Formula, Space group, Case, Functional, Remark, Result
ZrCoIrGa, F4̄3m, 193Ir Mössbauer effect, r2SCAN, -, Ir Mössbauer shift δ (w.r.t. Ir metal) 0.73 mm/s
CuGaSeTe, I2₁2₁2₁, -, PBEsol, -, highest Γ-point phonon frequency of the simulation cell 221.2 cm-1
In₂Ge₂O₇, Fd3̄m, -, r2SCAN, -, elastic shear modulus 97 GPa; Young's modulus of elasticity 256 GPa
Fe₃Cu₄Ga, P4/mmm, -, PBEsol+DMFT, -, largest lasting magnetic moment of any d shell in the paramagnetic regime 2.481 Bohr magnetons; largest instantaneous d-electron local moment 2.697 Bohr magnetons
Tl2ZnSe4, I-4, -, r²SCAN+rVV10 shifted to the HSE06 gap, -, calculated absorption edge offset above Eg 0.04 eV; direct absorption edge (α = 10 μm⁻¹) 2.08 eV; direct absorption coefficient at 589 nm 10 per μm; maximum theoretical PV efficiency for a 0.5-micrometer-thick absorber (direct absorption only) 29.9 %
Sc₄Nb₂N₃S₃, C2/c, -, r2SCAN, -, product of resistivity and electron mean free path along the least favourable axis 60.0 ×10⁻¹⁶ Ω m²
Cd₃O₂S, Cc, positive charge carriers (holes), r²SCAN + SOC, "The undoped crystal's own electrons and holes change the coefficient by 10 μV/K or more up to 10¹⁹ per cm³ at 600 K and up to 10²⁰ at 900 K, and the second set's often at heavier doping and lower temperature too. Those values, of which some even have their sign reversed, hang on the gap, and on giving electrons and holes the same relaxation time. r2SCAN usually makes a gap too narrow. HSE06 gives these bands a gap of 1.14 eV", maximum S²σ/τ at 300 K for abs(S) ≥ 100 μV/K 11 ×10¹⁰ W/(m K² s)
W3MoS2Se6, P3m1, +0.75% biaxial strain in the (0001) plane, rVV10, -, lowest optical-branch frequency at the BZ center (negative for an imaginary mode) 15.36 cm-1
K3Ca2SbO6, C2/m, -, r2SCAN, -, elastic shear modulus 48 GPa; Young's modulus of elasticity 119 GPa
BaCd2Sb2, P-3m1, -, r2SCAN, -, "κL along the highest-κ direction at 300 K (r2SCAN, BTE) 2.96 W/mK"
CoNiSi₄, P4/mmm, -, r2SCAN, -, ρ_calc 5.03 g/cm³; formation energy ΔEcp relative to the most competing phases -27 meV per atom; cohesion energy 5.10 eV/atom; total density of states (TDOS) at EF 0.17 per eV per atom
Ni₃C(112̄3) (R3̄c) deposited on YH₂(110) (Fm3̄m), -, -, r²SCAN+rVV10, -, work of separation per unit area 2.59 J/m2; shortest nearest-neighbour distance across the interface 1.56 Å; work function difference (Ni₃C minus YH₂) 3.56 eV